## RhCu2Zn4 (I4/mmm)
PET-OMat-S (machine-learned potential) results
volume: 14.8 Å³/atom